Computed values

trigonal Ti3S4Te2 (P3m1) was studied in PBEsol+DMFT, where its Sommerfeld parameter γ equals 8.793 mJ/(mol K²).